First-principles data

DFT (r2SCAN) run on MnP4 (space group Cc), (010) surface, ending in 2 P over P finished: E_CBM − ESS (lowest unoccupied surface state) = 0.63 eV, tensile surface stress τ averaged over in-plane directions = 0.4 N/m
DFT (r2SCAN) run on litidionite (KNaCuSi4O10), (010) face, O-terminated, with O beneath finished: E_CBM − ESS (lowest unoccupied surface state) = 1.37 eV, tensile surface stress τ averaged over in-plane directions = 0.5 N/m